First-principles data

When mercury chromium sulfide (HgCr2S4) (Fd-3m) (r2SCAN-optimized structure) is calculated with PBEsol with its own U and V, the spin moment of Cr is 3.09 μB. When it is measured, the ordered moment is 2.71 μB (for Cr, 4.2 K).

When zinc beryllium oxide (Zn2BeO3) (Imm2) is calculated with hybrid DFT (HSE06), the computed band gap is 3.60 eV.

We ran DFT (r2SCAN) on intermetallic TaFe4Au (F-43m) and found that its states at Fermi level with spin-orbit coupling is 1.02 per eV per atom.

We ran r2SCAN+U on Rh2ZnCuLa4O12 (P-1) and found that its Curie temperature is 56 K, its mean field temperature is 82 K, its Curie Weiss temperature is 77 K, its magnon bandwidth is 86 meV, its spin wave stiffness is 130 meV Å² and its exchange stiffness is 0.63 pJ/m.

We ran r2SCAN+U+rVV10 on a (10-10) slab of rubidium nickel tribromide (RbNiBr3) (P6_3/mmc) (outermost layer RbBr, subsurface 2 Br) and found that its surface energy is 0.20 J/m².

We ran DFT-PBEsol on MnRuPtAl (F-43m) and found that its elastic constant C12 is 179.0 GPa, its elastic constant C44 is 137.4 GPa, its largest spin moment on one atom is 3.397 μB, its Poisson's ratio (Hill average) is 0.301, its longitudinal speed of sound in a polycrystal is 5.559 km/s and its transverse speed of sound in a polycrystal is 2.964 km/s.

We ran DFT (r2SCAN) on B5CN4 (I-4) and found that its density is 3.34 g/cm³, its cohesive energy is 6.64 eV/atom and its states at Fermi level is 0.202 per eV per atom.

We ran DFT (LDA) on neutral Ir_i in intermetallic Ir2Cu3Al5 (C2/m) (30-atom supercell, referenced to the pure elements) (remark: doubtful: it includes the strain energy of another functional's geometry) and found that its formation energy is -1.02 eV.

When a Hf3SiN(100) slab (Cmcm) (outermost layer Hf3SiN, subsurface Hf3SiN) is calculated with DFT (r2SCAN), the surface energy is 2.57 J/m².

When intermetallic MoRh2Pt (Ama2) is calculated with DFT (r2SCAN), the bulk modulus is 293 GPa.

We ran r2SCAN+rVV10 on LiPb2Br4Cl (C2/m) and found that its energy above hull is 24 meV/atom, its cohesive energy is 3.18 eV/atom, its density is 6.06 g/cm³ and its formation energy with spin-orbit coupling is -1.222 eV/atom.

We ran DFT (r2SCAN) on magnesium zirconium nitride (Mg4ZrN4) (P-1) and found that its magnetic moment is 0.00 μB per atom.

When p-type carriers in potassium orthosilicate (K4SiO4) (P2_1/c) is calculated with HSE06 + spin-orbit coupling (remark: The holes are so heavy that they may hop rather than move in bands, which the calculation assumes), the Seebeck coefficient at 600 K (doping 1e+18 per cm³) is 827 μV/K, the Seebeck coefficient at 600 K (doping 1e+19 per cm³) is 628 μV/K, the Seebeck coefficient at 600 K (doping 1e+20 per cm³) is 430 μV/K and the Seebeck coefficient at 600 K (doping 1e+21 per cm³) is 231 μV/K.

We ran r2SCAN+U on BaVP2O8 (C2/m) and found that its bulk modulus is 69 GPa.

We ran DFT (r2SCAN) on zirconium zinc oxide (Zr4Zn2O) (P4/mmm) and found that its density is 7.00 g/cm³, its energy above competing phases is 55 meV/atom, its cohesive energy is 5.06 eV/atom and its states at Fermi level is 0.50 per eV per atom.

We ran MACE-MPA-0 (machine-learned potential) on intermetallic CuPt4Ni3 (I4/mmm) and found that its lowest optical phonon at the zone centre (negative if imaginary) is 77.28 cm⁻¹.

We ran DFT (r2SCAN) on strontium calcium silicide (SrCaSi2) (Pmc2_1) and found that its states at the Fermi level per eV per atom of its element (Sr 4d) is 0.43, its states at the Fermi level per eV per atom of its element (Ca 3d) is 0.28 and its states at the Fermi level per eV per atom of its element (Si 3p) is 0.14.

We ran r2SCAN, from the Fermi surface on TaNb2Au (Cmmm) and found that its mean plasma frequency is 5.31 eV.

When intermetallic CaMg14Zr (P-6m2) is calculated with DFT (r2SCAN), the width of hyperbolic range is 0.00 eV and the mean interband ε2 from 800 to 2500 nm is 62.

When intermetallic Sc9Hf2Zr (P4/mmm) is calculated with DFT (r2SCAN), the magnetisation is 0.002 T and the spin polarisation at Fermi level is -3 %.

We ran r2SCAN+rVV10 on Sr2Eu2Bi2O (I4/mmm) and found that its permittivity at 633 nm (ε1) is 9.7 and its permittivity at 633 nm (ε2) is 5.1.

When intermetallic Nb3W (Fm-3m) (spin-orbit: if heavy) is calculated with Eliashberg theory (on r2SCAN's linear response, with PBEsol's spin-orbit correction), the superconducting temperature by isotropic Eliashberg theory is 5.5 K, the superconducting temperature by anisotropic Eliashberg theory in r2SCAN, with any correction for spin-orbit coupling is 5.7 K, the electron-phonon coupling λ is 0.78, the logarithmic mean energy of the phonons that couple in r2SCAN, with any correction for spin-orbit coupling is 14.6 meV, the Sommerfeld coefficient γ in r2SCAN, with any correction for spin-orbit coupling is 17.49 mJ/(mol K²) and the London penetration depth without defects in r2SCAN, with any correction for spin-orbit coupling is 31 nm.

We ran r2SCAN+rVV10 with HSE06 band edges on interstitial Be in ZnBeTe2 (Pmn21) (in the growth that favours it most) and found that its formation energy with Fermi level at valence band top (charge +2) is 0.86 eV, its formation energy with Fermi level at valence band top (charge +1) is 2.16 eV, its formation energy with Fermi level at valence band top (charge 0) is 3.57 eV, its formation energy with Fermi level at valence band top (charge -1) is 5.65 eV and its formation energy with Fermi level at valence band top (charge -2) is 8.21 eV.

When strontium calcium indium oxide (Sr2CaInO) (P4/mmm) is calculated with DFT (r2SCAN), the lowest optical phonon at the zone centre (negative if imaginary) is 75.94 cm⁻¹, the resistivity from phonons at 300 K (in the basal plane) is 45.62 μΩ cm, the resistivity from phonons at 300 K (along c) is 28.88 μΩ cm, the electron-phonon coupling constant λ is 0.251 and the electrons' mean free path at 300 K is 8.696 nm.